VCl2 (space group Pnn2) | r2SCAN+U+rVV10 | unit cell volume: 381.2 Å³ | number of formula units Z: 6
Ba2Ge4Te3Se7 (space group Cc, monoclinic) | r2SCAN+rVV10 | unit cell volume: 1992 Å³ | number of formula units Z: 4
wurtzite CdO | PET-OMat-S (machine-learned potential) | unit cell volume: 68.31 Å³ | number of atoms in the cell: 4
ordered Na0.25Li0.75TiB3 (space group R-3m, rhombohedral) | r²SCAN | unit cell volume (hexagonal axes, 120 atoms): 1253 Å³ | volume per atom: 10.44 Å³